Computed values

| Formula | Symmetry | Method | Result |
|---|---|---|---|
| spinel MgIn2O4 | Fd-3m | r²SCAN | electronic permittivity 3.67; ionic permittivity 5.24; refractive index 1.92; birefringence 0.000; reflectance below the gap 0.099; electronic polarisability 10.1 Å³ per formula unit |
| KMgCl3 | P4/mbm | HSE06 | electronic permittivity 2.65; refractive index 1.63; birefringence 0.004; reflectance below the gap 0.057; electronic polarisability 10.2 Å³ per formula unit |